{"compound": "PrSn2", "space_group": "Cmmm", "method": "DFT-r2SCAN", "superconducting critical temperature T_c at μ* = 0.10 without 4f magnetic moments [K]": 0.88, "superconducting critical temperature T_c at μ* = 0.16 without 4f magnetic moments [K]": 0.21}
{"compound": "Au2AgIn", "space_group": "I4/mmm", "method": "PET-OMat-S (machine-learned potential)", "C44 [GPa]": 24.45, "Hill-averaged Poisson ratio": 0.438, "longitudinal wave velocity of the polycrystalline aggregate [km s⁻¹]": 2.855, "polycrystalline transverse sound velocity [km s⁻¹]": 0.952, "θ_D^el [K]": 121.0}
{"compound": "Ag6MgS4", "space_group": "P42/nmc", "method": "DFT-r2SCAN", "valence-band hole effective mass within the ab plane [m_0]": 0.70, "m_h* (∥ c) [m_0]": 2.8}
{"compound": "Hf6AlN", "space_group": "R-3", "method": "DFT-r2SCAN", "remark": "metallic, and in good metals electrons carry most of the heat", "B/G": 2.26, "longitudinal wave velocity [km s⁻¹]": 4.15, "transverse sound velocity [km s⁻¹]": 2.19, "mean acoustic wave velocity [km s⁻¹]": 2.45, "Debye temperature (Θ_D) [K]": 272, "minimum lattice thermal conductivity [W/(m K)]": 0.66}
{"compound": "BaYLiTe3", "space_group": "P21/m", "method": "DFT-PBEsol", "ΔE_f [eV per atom]": -1.47}
{"compound": "FeSi-type chromium monosilicide", "measured": "density 5.44 g/cm³ (FeSi type)", "method": "DFT-r2SCAN", "ρ_calc [g/cc]": 5.39, "decomposition energy ΔE_d (compound minus competing phases) [meV atom⁻¹]": 70, "cohesive energy [eV per atom]": 4.25, "Fermi-level density of states [per eV per atom]": 0.39}
{"compound": "LiB(OH)4", "space_group": "Pbca", "method": "r2SCAN shifted to the HSE06 gap", "static refractive index n(0)": 1.50, "electronic part of the relative permittivity (ε_el)": 2.26, "real refractive index (589 nm)": 1.51, "Δn (long-wavelength limit)": 0.030, "optical birefringence at 589 nm": 0.031, "ν_d": 92}
{"compound": "SrNi2P4", "space_group": "Fddd", "method": "DFT-r2SCAN", "theoretical bandgap energy [eV]": 0.00}
{"compound": "PbB5O7F3", "space_group": "Cmc21", "system": "calculated at 300 K", "method": "DFT-r2SCAN", "κ-weighted median phonon group velocity for transport along the most conductive direction [km s⁻¹]": 1.9}
{"compound": "Ru2Zn2P", "space_group": "P4/mbm", "method": "DFT-r2SCAN", "volume [A^3/atom]": 14.4}
{"compound": "Zr3Rh2Ag", "space_group": "P4/mmm", "method": "DFT-r2SCAN", "interband imaginary permittivity ε″ at 0.5 eV": 82, "interband imaginary permittivity ε″ at 0.75 eV": 75, "interband imaginary permittivity ε″ at 1 eV": 42, "interband imaginary permittivity ε″ at 1.25 eV": 25, "interband imaginary permittivity ε″ at 1.5 eV": 20, "interband imaginary permittivity ε″ at 2 eV": 9.0}
{"compound": "LiRuIn2", "space_group": "Fm-3m", "method": "DFT-r2SCAN", "elastic stiffness constant C11 [GPa]": 135, "elastic stiffness constant C12 [GPa]": 93.2, "elastic stiffness constant C44 [GPa]": 76.5}